First-principles data

Task: estimate the r²SCAN with HSE06 band edges result for H in an interstitial position (H_i) in La3ZnAlS7 (P63, no. 173).
Answer: ε(+/-) − Ev 1.94 eV and Ec − ε(+/-) 1.37 eV

Task: estimate the DFT-HSE06 result for Li on Mg's site in MgZrN2 (R-3m).
Answer: ε(0/-) − Ev 0.00 eV and Ec − ε(0/-) 2.04 eV

Q: What does DFT-HSE06 give for a Sb-on-Ge substitution (SbGe) in thortveitite-type Sc2Ge2O7 (remark: The perfect crystal gains by a distortion that a defect or a carrier set off in another calculation, so it is probably unstable at 0 K, and these numbers are for the undistorted form)?
A: The ε(+/-) − Ev is 3.90 eV and the Ec − ε(+/-) is 2.43 eV.

Task: estimate the DD-RSH-CAM result for a Li-on-Sr substitution (Li_Sr) in SrV2O6 (C2/m, no. 12) (remark: further charges may be stable; The perfect crystal gains by a distortion that a defect or a carrier set off in another calculation, so it is probably unstable at 0 K, and these numbers are for the undistorted form).
Answer: ε(2+/-) − Ev 2.32 eV and Ec − ε(2+/-) 2.98 eV

Task: estimate the DFT-HSE06 result for a Cu vacancy defect (VCu) in monoclinic Cu2SiS3 (site 4a at 0 0.09 0).
Answer: ε(0/-) − Ev 0.13 eV and Ec − ε(0/-) 2.33 eV

Q: What does r²SCAN with HSE06 band edges give for antisite O on the N sublattice (ON) in SrMgP3O2N5 (P21/c, no. 14) (site 4e at 0.32 0.02 0.7)?
A: The ε(+/-) − Ev is 3.23 eV and the Ec − ε(+/-) is 2.39 eV.

Task: estimate the DFT-HSE06 result for a Mg-on-Y substitution (MgY) in LaY7O12 (C2/c, no. 15) (site 4b at 0 0.5 0).
Answer: ε(+/-) − Ev 0.94 eV and Ec − ε(+/-) 4.63 eV

Task: estimate the r²SCAN with HSE06 band edges result for a Ba-on-Si substitution (BaSi) in α-Si3N4 (site 6c at 0.08 0.51 0) (remark: further charges may be stable).
Answer: ε(-/2-) − Ev 3.20 eV and Ec − ε(-/2-) 2.94 eV

Q: What does DFT-HSE06 give for a Fe-on-Zn substitution (FeZn) in spinel ZnAl2S4?
A: The ε(+/0) − Ev is 0.79 eV, the Ec − ε(+/0) is 2.64 eV, the ε(0/-) − Ev is 3.01 eV and the Ec − ε(0/-) is 0.42 eV.

Task: estimate the r²SCAN with HSE06 band edges result for Eu on Li's site in Li2HfF6 (P-31m).
Answer: ε(-/2-) − Ev 9.32 eV and Ec − ε(-/2-) 0.58 eV

Task: estimate the DD-RSH-CAM result for antisite vanadium on the In sublattice in wolframite-type InVO4 (P2/c, no. 13) (remark: further charges may be stable).
Answer: ε(2+/+) − Ev 1.64 eV and Ec − ε(2+/+) 2.23 eV

Q: What does r²SCAN+rVV10 with HSE06 band edges give for a vanadium-on-Pr substitution in NaPrTe2 (Fd-3m, no. 227) (remark: 4f levels left out)?
A: The ε(+/0) − Ev is 0.10 eV, the Ec − ε(+/0) is 1.53 eV, the ε(0/-) − Ev is 0.79 eV and the Ec − ε(0/-) is 0.83 eV.